Computed values

rVV10 gives TaNbCS2 (#12) (cell parameters taken from TaNbCSe2) a lowest ω_opt(Γ) (< 0 if imaginary) of 89.28 cm⁻¹.
DFT (r2SCAN) gives SrNiSn (#12) an interband ε2 at 0.5 eV of 40, an interband ε2 at 0.75 eV of 35, an interband ε2 at 1 eV of 25, an interband ε2 at 1.25 eV of 18, an interband ε2 at 1.5 eV of 16 and an interband ε2 at 2 eV of 12.
DFT (r2SCAN) gives Ca3Tl5 (#63) a R(450 nm) of 67 %, a R(550 nm) of 73 %, a R(633 nm) of 74 % and a R(650 nm) of 75 %.
hybrid DFT (HSE06) gives TlAgMnCl6 (#149) a magnitude of the largest Mn magnetic moment within atomic spheres of 4.49 Bohr magnetons.